PBEsol predicts that GaInNiZr6 in P-6, No. 174 has a volume of the conventional unit cell (9 atoms) of 180.6 Å³ and a volume per atom of 20.07 Å³.